{"compound": "4H-silicon carbide", "space_group": "P6_3mc, #186", "system": "P replacing Si neighboring a vacant C site", "method": "HSE06", "remark": "shallow levels aren't counted", "highest thermodynamically stable charge state [e]": 3, "min. stable charge state [e]": -1}
{"compound": "ordered Hf0.5Zr0.5O2", "space_group": "Pc, #7", "system": "W replacing Hf neighboring Y replacing Hf, chemically ordered alloy", "method": "HSE06", "remark": "shallow levels aren't counted", "highest thermodynamically stable charge state [e]": 1}
{"compound": "tetragonal germania", "system": "F replacing O neighboring N replacing O", "method": "HSE06", "remark": "F_O–N_O(+6) may not be converged; the host may rearrange around F_O–N_O(+6); shallow levels aren't counted", "highest thermodynamically stable charge state [e]": 6}
{"compound": "zinc-blende Si0.5Ge0.5", "system": "P replacing Ge neighboring Sb replacing Si, chemically ordered alloy", "method": "HSE06", "remark": "P_Ge–Sb_Si(+2) can rearrange into a lower defect; shallow levels aren't counted", "highest thermodynamically stable charge state [e]": 2}
{"compound": "hexagonal lanthana", "space_group": "P-3m1, #164", "system": "Si replacing La neighboring a vacant La site", "method": "HSE06", "remark": "the host may rearrange around Si_La–v_La(+1); Si_La–v_La can rearrange into a lower defect; shallow levels aren't counted", "highest thermodynamically stable charge state [e]": 1}
{"compound": "zinc-blende InP", "space_group": "F-43m", "system": "interstitial H next to interstitial H", "method": "HSE06", "remark": "shallow levels aren't counted", "highest thermodynamically stable charge state [e]": 2, "min. stable charge state [e]": 0}
{"compound": "alpha-aluminum oxide", "space_group": "R-3c, #167", "system": "Ge replacing Al neighboring Mg replacing Al", "method": "HSE06", "remark": "shallow levels aren't counted", "highest thermodynamically stable charge state [e]": 1}
{"compound": "MgO", "space_group": "Fm-3m", "system": "B on Mg's site next to Na on Mg's site", "method": "HSE06", "remark": "shallow levels aren't counted", "highest thermodynamically stable charge state [e]": 1, "min. stable charge state [e]": -2}